With DFT-PBEsol, we obtain for a neutral vacant As site (site 3 of 5) in Ga$_{5}$AlPAs$_{5}$ in #8 (36-atom simulation cell, with respect to the elemental phases) a formation energy of 3.3 eV. With hybrid DFT (HSE06), we obtain for a neutral vacant O site in LaAg(CO$_{3}$)$_{2}$ in #15 (oxygen chemical potential at its upper limit) a formation energy of 3.8 eV. With DFT (r2SCAN), we obtain for neutral antisite Sb on the Hf sublattice (3-fold site) in Hf$_{3}$C$_{2}$Sb in #194 (48-atom simulation cell, with respect to the elemental phases) a formation energy of 5.1 eV. Calculations on neutral antisite Sn on the Pb sublattice (site 5 of 5) in Pb$_{5}$SnS$_{5}$Te in #156 (36-atom simulation cell, with respect to the elemental phases) with hybrid DFT (HSE06) (remark: doubtful: it includes the strain energy of another functional's geometry) yield a formation energy of 0.3 eV. With OFR2, we obtain for neutral antisite Al on the Pt sublattice in PtNiAl$_{2}$ in #119 (36-atom simulation cell, with respect to the elemental phases) (remark: doubtful: it includes the strain energy of another functional's geometry) a formation energy of 1.6 eV. With vdW-DF-C09, we obtain for neutral antisite Sb on the Ga sublattice in GaBAsSb in #25 (32-atom simulation cell, with respect to the elemental phases) (remark: doubtful: it includes the strain energy of another functional's geometry) a formation energy of 2.7 eV. Calculations on a neutral vacant C site in C$_{2}$H$_{10}$Ce$_{2}$F$_{10}$N$_{2}$ in #15 (carbon chemical potential at its upper limit) with r²SCAN+rVV10 yield a formation energy of -0.1 eV. Calculations on a neutral vacant Ti site in TiRhCuAl in #216 (32-atom simulation cell, with respect to the elemental phases) with hybrid DFT (HSE06) (remark: doubtful: it includes the strain energy of another functional's geometry) yield a formation energy of 1.9 eV. Calculations on neutral antisite Co on the Si sublattice in MnCoSi$_{2}$ in #123 (32-atom simulation cell, with respect to the elemental phases) with SOGGA (remark: doubtful: it includes the strain energy of another functional's geometry) yield a formation energy of 1.4 eV. Calculations on a neutral vacant Sb site in FrMnSb in #129 (24-atom simulation cell, with respect to the elemental phases) with hybrid DFT (HSE06) (remark: doubtful: it includes the strain energy of another functional's geometry) yield a formation energy of 3.5 eV. With DFT (r2SCAN), we obtain for a neutral vacant Ir site in Y$_{2}$Ir$_{3}$Si$_{5}$ in #72 (Wyckoff position 4a at (0, 0, 0.25), Ir-rich limit) a formation energy of 2.9 eV. Calculations on a neutral vacant Co site in orthorhombic dicobalt silicide (Wyckoff 4c, x = 0.17, y = 0.25, z = 0.56, cobalt-rich) with DFT (r2SCAN) yield a formation energy of 1.2 eV. Calculations on neutral antisite W on the Ru sublattice (site 2 of 8) in ordered W$_{0.75}$Mo$_{0.25}$Ru$_{3}$ in #25 (32-atom simulation cell, with respect to the elemental phases) with BEEF-vdW (remark: doubtful: it includes the strain energy of another functional's geometry) yield a formation energy of 0.7 eV. With DFT (r2SCAN), we obtain for a neutral vacant Ta site in TiTaC$_{2}$ in #166 (tantalum chemical potential at its upper limit) a formation energy of 5.7 eV. Calculations on a neutral S vacancy (site 1 of 3) in RbTlS5 in Cm (28-atom cell, from the pure elements) with DFT (r2SCAN) yield a formation energy of 0.3 eV. Calculations on a neutral vacant S site (next to 1 Hf and 2 Zr) in ordered Hf$_{0.25}$Zr$_{0.75}$SSe in #156 (36-atom simulation cell, with respect to the elemental phases) with PET-OMat-S (machine-learned potential) (remark: doubtful: it includes the strain energy of another functional's geometry) yield a formation energy of 2.7 eV. With DFT (LDA), we obtain for a neutral vacant O site (site 2 of 4) in alpha-niobium(IV) oxide (48-atom host supercell, O-rich regime) (remark: doubtful: it includes the strain energy of another functional's geometry) a formation energy of 6.5 eV. Calculations on neutral antisite Ti on the Mn sublattice in TiMnO$_{4}$ in #14 (36-atom simulation cell, with respect to the elemental phases) with BEEF-vdW (remark: doubtful: it includes the strain energy of another functional's geometry) yield a formation energy of -3.8 eV. Calculations on neutral interstitial C in RhPd$_{2}$In$_{4}$ in #139 (28-atom simulation cell, with respect to the elemental phases) with DFT (r2SCAN) yield a formation energy of 4.1 eV. With DFT (r2SCAN), we obtain for a neutral vacant S site in zinc monosulfide (ZnS) in #156 (under sulfur-rich conditions, on the 1c site at fractional coordinates 2/3, 1/3, 0.38) a formation energy of 4.0 eV. Calculations on neutral antisite Zn on the Cd sublattice (site 1 of 2) in MgCd$_{2}$Zn$_{3}$O$_{6}$ in #6 (24-atom simulation cell, with respect to the elemental phases) with DFT-PBEsol yield a formation energy of -1.0 eV. With DFT-PBEsol, we obtain for a neutral vacant Ti site in Hf$_{3}$NbTi$_{2}$C$_{6}$ in #12 (24-atom simulation cell, with respect to the elemental phases) a formation energy of 9.0 eV. Calculations on neutral antisite Si on the Pd sublattice in Hf$_{3}$Pd$_{4}$Ge$_{2}$Si$_{2}$ in #12 (33-atom simulation cell, with respect to the elemental phases) with hybrid DFT (HSE06) (remark: doubtful: it includes the strain energy of another functional's geometry) yield a formation energy of 2.5 eV. With hybrid DFT (HSE06), we obtain for neutral interstitial Zn in Zn$_{3}$SbI$_{3}$ in #6 (28-atom simulation cell, with respect to the elemental phases) (remark: doubtful: it includes the strain energy of another functional's geometry) a formation energy of 1.7 eV.